DFT results

rhombohedral Ge1 Sc2 Se1 in R-3m by r2SCAN => permittivity at 633 nm (ε1) 3.9, permittivity at 633 nm (ε2) 14
orthorhombic Rh3 Si2 Y1 in Imma by r2SCAN => permittivity at 633 nm (ε1) 2.6, permittivity at 633 nm (ε2) 22
orthorhombic Ir1 Rh1 Sr2 in Amm2 by r2SCAN => permittivity at 633 nm (ε1) 9.4, permittivity at 633 nm (ε2) 17
Y4Rh2Zn5 in P2/m by r2SCAN => permittivity at 633 nm (ε1) -8.6, permittivity at 633 nm (ε2) 15